Calculations on LiMgAlH6 (P4_2nm, tetragonal) with HSE yield a calculated minimum direct energy gap of 4.96 eV and a calculated Eg (with SOC) of 4.75 eV. Calculations on Sm2PuN4 (Pbam, orthorhombic) with HSE (remark: 4f levels left out) yield a calculated minimum direct energy gap of 2.07 eV. Calculations on Hf2MoO4(PO4)2 (Pbcn, orthorhombic) with HSE yield a calculated minimum direct energy gap of 4.79 eV, a calculated Eg (with SOC) of 4.79 eV and a calculated Eg^dir (with SOC) of 4.79 eV. Calculations on C10H12CdN2O8S2 (P21/c) with HSE yield a calculated minimum direct energy gap of 5.35 eV and a calculated Eg (with SOC) of 5.28 eV.